Simulation summary

formula & space group & method & lowest optical phonon at the zone centre (negative if imaginary) [cm⁻¹] \\
\hline
tetragonal IrNiCu & I4mm, tetragonal & PBEsol & 143.5 \\